monoclinic Rb2UPu2Se6 (space group C2/m)
functional: r2SCAN+rVV10
magnetic moment: 12.00 μB per formula unit

Hg3ZnF4 (space group R-3)
functional: r2SCAN+rVV10
total magnetic moment per formula unit: 0.00 μB

monoclinic Ba3ReN4I (space group P21/m)
functional: r2SCAN+rVV10
total spin moment: 0.00 μB per formula unit

triclinic GdAgHg6Cd4Te4Se8 (space group P1)
functional: r2SCAN+rVV10
remark: the magnetic order is undecided
net magnetic moment: 7.00 μB/formula unit

macedonite (lead titanium oxide)
functional: GGA-PBEsol
magnetic moment: 0.00 μB per formula unit

Mn7CuO8 (space group P4/mmm)
functional: GGA-PBEsol
remark: not the ground state
M_tot: 31.67 μB per formula unit

hexagonal HfAuBe (space group P-62m)
functional: r2SCAN meta-GGA
total magnetic moment: 0.00 μB per formula unit

La2CoFeO6 (space group R-3)
functional: r2SCAN+U
total magnetic moment: 5.0 μB per formula unit

aluminate sodalite Sr4Al6WO16 (space group I-43m)
functional: r2SCAN meta-GGA
total magnetic moment per formula unit: 0.00 μB

orthorhombic ErSI (space group Pmmn)
functional: rev-vdW-DF2
remark: 4f moments left out
total magnetic moment: 0.00 μB per formula unit

cubic Ba6Sn2NH (space group Fm-3m)
functional: r2SCAN meta-GGA
magnetic moment: 0.00 μB/formula unit

orthorhombic Fe5Co6Al (space group Immm)
functional: HSE06 hybrid DFT
total magnetic moment per formula unit: 25.00 Bohr magnetons